{"formula": "Au5Sn", "sg": "R32", "xc": "PBEsol with spin–orbit coupling", "superconducting gap [meV]": 0.055, "London penetration depth [nm]": 40, "coherence length [nm]": 2300, "Sommerfeld coefficient with phonon enhancement [mJ/(K² mol of formula units)]": 6.4, "states of both spins at Fermi level [per eV per atom]": 0.31, "plasma energy [eV]": 6.0}
{"formula": "YRuGa₅", "sg": "No. 123", "xc": "r2SCAN", "electrons per atom (filled shells, Y 4d)": 2.4, "band centre from the Fermi level (filled shells, Y 4d) [eV]": -2.76, "electrons per atom (filled shells, Ru 4d)": 7.5, "band centre from the Fermi level (filled shells, Ru 4d) [eV]": -2.44, "electrons per atom (filled shells, Ga 4s)": 1.1, "band centre from the Fermi level (filled shells, Ga 4s) [eV]": -6.48}
{"formula": "WGe₂", "sg": "No. 139", "case": "+2.4% biaxial (110) strain at constant perpendicular cell length", "xc": "PBEsol", "density of states within about 0.2 eV of the Fermi level [states/eV per atom]": 0.327, "mean Fermi velocity [10⁵ m/s]": 4.621, "energy relative to the unstrained cell [meV/atom]": 24.63, "mean in-plane stress, positive in tension [GPa]": 10.38}
{"formula": "β-MoB", "sg": "No. 63", "case": "(010) biaxial strain, ε = +1%", "xc": "PBEsol+DMFT", "theoretical band gap [eV]": 0.0, "observed": "unstrained MoB (β, Cmcm): band gap = 0 eV (metallic, no gap)"}
{"formula": "trigonal BiPO₄", "xc": "r2SCAN shifted to the HSE06 gap with spin–orbit coupling", "refractive index at 589 nm (across c)": 1.88, "refractive index at 589 nm (along c)": 1.94}
{"formula": "ordered In₀.₆Al₀.₄N", "sg": "No. 44", "case": "neutral aluminum vacancy (VAl), cell size N_atoms = 30", "xc": "PBEsol", "net spin moment of the cell [μB]": 3, "largest spin moment on one atom [μB]": 0.583}
{"formula": "Sc₄CSeS₂", "sg": "No. 74", "case": "Imma site ordering, fraction of unlike pairs = 46%", "xc": "BEEF-vdW", "theoretical band gap [eV]": 0.0}
{"formula": "B3 AlSb", "xc": "HSE06 with spin-orbit coupling", "theoretical band gap [eV]": 1.5, "observed": "band gap = 1.63 eV (zincblende)"}
{"formula": "La₂NiCu₃Sb₄", "sg": "No. 115", "xc": "r2SCAN", "width of hyperbolic range [eV]": 0.00, "mean interband ε2 from 800 to 2500 nm": 27}
{"formula": "TlBa2ReO6", "sg": "R-3", "xc": "r2SCAN", "electron density of states mass [m_e]": 2.5, "effective density of conduction states at 300 K [per cm³]": 9.8e+19, "distance to the next conduction band [eV]": 0.20, "hole mass [m_e]": 0.74, "hole density of states mass [m_e]": 2.4, "effective density of valence states at 300 K [per cm³]": 9.4e+19}
{"formula": "HfSiO4", "case": "Au migration by the interstitial mechanism, zircon-type, charge +1", "xc": "r2SCAN", "remark": "this method missed its lab check", "migration barrier (along [0 0 1]) [eV]": 0.19}
{"formula": "Ca2(CN2)F2", "sg": "P-3m1", "case": "electrons", "xc": "r2SCAN with spin–orbit coupling", "Seebeck coefficient at 300 K (doping 1e+18 per cm³) [μV/K]": -449, "Seebeck coefficient at 300 K (doping 1e+19 per cm³) [μV/K]": -255, "Seebeck coefficient at 300 K (doping 1e+20 per cm³) [μV/K]": -96, "Seebeck coefficient at 300 K (doping 1e+21 per cm³) [μV/K]": -20}
{"formula": "CrAu₄ (121) surface", "sg": "No. 87", "case": "CrAu₄-terminated, with CrAu₄ beneath", "xc": "r2SCAN", "outer atoms move out from slab middle (Au) [Å]": 0.04, "outer atoms move out from slab middle (Cr) [Å]": -0.06}
{"formula": "YB₄", "sg": "No. 127", "xc": "r2SCAN", "elongation of the equilibrium shape": 1, "flatness of the equilibrium shape": 1.08, "mean surface energy of the equilibrium shape [J/m²]": 2.087, "formation energy of a 5 nm particle [eV per atom]": -0.490, "sphericity of the equilibrium shape": 0.93}
{"formula": "TiS3", "sg": "P21/m", "case": "O on S's site, site 2e at 0.74 0.25 0.45, in the growth that favours it most", "xc": "r2SCAN+rVV10 with HSE06 band edges", "formation energy with Fermi level at valence band top (charge 0) [eV]": 1.28}
{"formula": "C12H8P8", "sg": "P-1", "xc": "r2SCAN+rVV10", "mean electron mass [electron masses]": 1.50}